First-principles data

## IrZr₆Sb₂ (P-62m), (0001)-plane biaxial strain: +1.2%
r2SCAN results
density of states within about 0.2 eV of the Fermi level: 0.623 states/eV per atom
energy relative to the unstrained cell: 4.192 meV/atom
mean in-plane stress, positive in tension: 2.727 GPa

## Ga₂AlMo₃Sb₃ (Fmm2), (100)-plane biaxial strain: -2.4%
r2SCAN-L results
density of states within about 0.2 eV of the Fermi level: 0.113 states/eV per atom

## Ni₅Zn (P-62m)
HSE06 results
density of states within about 0.2 eV of the Fermi level: 0.364 states/eV per atom
spin polarisation near the Fermi level: -36.33 %
largest spin moment on one atom: 0.832 μB

## Ru₅CoTa₂ (I4/mmm), at a pressure of 6 GPa
LDA results
density of states within about 0.2 eV of the Fermi level: 1.032 states/eV per atom

## Nb₃Ta₅ (P4/mmm), (001)-plane biaxial strain: +1.5%
PBEsol results
density of states within about 0.2 eV of the Fermi level: 1.464 states/eV per atom
mean in-plane stress, positive in tension: 4.060 GPa

## CoVGe (Pnma), (100) slab, 14.9 Å thick film
BEEF-vdW results
density of states within about 0.2 eV of the Fermi level: 0.704 states/eV per atom

## Ti5Nb4Al (P4/mmm)
PBEsol results
density of states within about 0.2 eV of the Fermi level: 1.632 states/eV per atom

## Mo₃WTa (Cm), (001)-plane biaxial strain: -3.6%
r2SCAN results
density of states within about 0.2 eV of the Fermi level: 0.444 states/eV per atom
energy relative to the unstrained cell: 52.77 meV/atom
mean in-plane stress, positive in tension: -14.33 GPa

## cubic rhenium trioxide (Pm-3m), ε_[111] = +1%, uniaxial
MS-B86bl results
density of states within about 0.2 eV of the Fermi level: 0.225 states/eV per atom
mean Fermi velocity: 8.589 10⁵ m/s
energy relative to the unstrained cell: 0.775 meV/atom
uniaxial stress, positive in tension: 1.977 GPa

## SnAuPd (I4mm), keeping the AgAuSn lattice
HSE06 results
density of states within about 0.2 eV of the Fermi level: 0.357 states/eV per atom

## Nb2Cu (P21/m)
OFR2 results
density of states within about 0.2 eV of the Fermi level: 0.825 states/eV per atom

## MgSi₁₂, 2D sheet
r2SCAN results
remark: doubtful
density of states within about 0.2 eV of the Fermi level: 0.256 states/eV per atom

## CuSrSi (P6₃/mmc)
r2SCAN results
remark: doubtful: the average over energy may be far from the value at the Fermi level itself, and can even change the other way
density of states within about 0.2 eV of the Fermi level: 0.642 states/eV per atom

## FeYB (P4/nmm), +3% equibiaxial strain in (001), other strain components zero
PBEsol+SOC results
density of states within about 0.2 eV of the Fermi level: 1.045 states/eV per atom
largest spin moment on one atom: 0.009 μB

## Al₃Rh₂Ti (P4/mmm), (110) slab, 4.2 Å thick film
PBEsol results
density of states within about 0.2 eV of the Fermi level: 0.802 states/eV per atom

## Y3Mg (Pm-3m)
r2SCAN results
density of states within about 0.2 eV of the Fermi level: 1.436 states/eV per atom
mean Fermi velocity: 2.284 10⁵ m/s
Drude plasma energy (mean over directions): 2.924 eV
resistivity times mean free path, ρλ (mean over directions): 15.66 10⁻¹⁶ Ω m²